Simulation summary

We ran r2SCAN+rVV10 on 62Al2O3-31Y2O3-7La2O3 glass (mol%) (remark: a learned potential made the glass; this method failed its lab check; its conductivities tend to be low) and found that its Allen-Feldman thermal conductivity (600 K) is 1.17 W/(m K). When amorphous Sn76In24 oxide is calculated with r2SCAN+rVV10 (remark: a learned potential made the glass; this method failed its lab check; its conductivities tend to be low), the Allen-Feldman thermal conductivity (600 K) is 0.965 W/(m K).